{"compound": "Ca₃Ga₂As₄", "space_group": "Pnnm", "method": "r²SCAN with spin–orbit coupling", "remark": "The undoped crystal's own electrons and holes change the coefficient by 10 μV/K or more up to 10¹⁸ per cm³ at 600 K and up to 10¹⁹ at 900 K, and the second set's often at heavier doping and lower temperature too. Those values, of which some even have their sign reversed, hang on the gap, and on giving electrons and holes the same relaxation time. r2SCAN usually makes a gap too narrow. HSE06 gives these bands a gap of 0.77 eV", "undoped thermopower S at 300 K with relaxation time inversely proportional to the DOS [μV K⁻¹]": -673, "undoped thermopower S at 600 K with relaxation time inversely proportional to the DOS [μV K⁻¹]": -286, "undoped thermopower S at 900 K with relaxation time inversely proportional to the DOS [μV K⁻¹]": -167}
{"compound": "ScReNi₄", "space_group": "F-43m", "method": "DFT (PBEsol)", "density of states within about 0.2 eV of the Fermi energy [states/eV per atom]": 1.413, "spin polarisation near the Fermi level [%]": 7.54, "isotropic shear modulus μ (Hill approximation) [GPa]": 64.97, "aggregate Young's modulus Y (VRH) [GPa]": 177.0, "C11 [GPa]": 330.4, "C12 [GPa]": 155.8}
{"compound": "SrGa₂(P₂O₇)₂", "space_group": "P-1", "method": "HSE06 hybrid DFT", "electronic contribution to the dielectric constant": 2.70, "index of refraction": 1.64, "birefringence": 0.026, "below-gap reflectance": 0.059, "electronic polarizability αe [Å³ per formula unit]": 21.5}
{"compound": "4H-silicon carbide", "system": "C–S complex (Cᵢ–S(C))", "method": "HSE06 hybrid DFT", "remark": "S_C–C_i(-1) has rearranged away from the named sites", "total magnetisation (charge state -1) [μ_B]": 1}
{"compound": "NaScSn2F8", "space_group": "P-1", "method": "r²SCAN+rVV10", "convex hull distance ΔE_hull [meV per atom]": 50, "cohesive energy (E_coh) [eV atom⁻¹]": 4.74, "ρ [g/cm3]": 3.96, "formation energy with SOC [eV atom⁻¹]": -3.119}
{"compound": "C₂₆H₃₄Br₄Ru₂", "space_group": "P-1", "method": "HSE06 hybrid DFT", "calculated energy gap [eV]": 3.40}
{"compound": "Ti₂IrPd", "space_group": "Fm-3m", "method": "r2SCAN meta-GGA", "total DOS at the Fermi energy calculated with SOC [per eV per atom]": 0.84}
{"compound": "Tl3La2USe6", "space_group": "C2/m", "method": "r²SCAN+rVV10", "formation energy [eV atom⁻¹]": -1.49}